Simulation summary

Bi2Te3 (C2/m), Bi vacancy, site 4i at 0.02 0 0.29 | r2SCAN+rVV10 with HSE06 band edges | ZPL of the conduction-band-to-defect transition (initial charge state 0): 0.29 eV | lattice relaxation energy for electron capture by the 0 charge state: 0.37 eV | mean phonon energy ħω for electron capture at q = 0: 5 meV | lower bound on the Huang–Rhys factor S for electron capture in charge state 0: 71.6 | classical energy barrier to non-radiative electron capture by the defect in charge state 0: 0.00 eV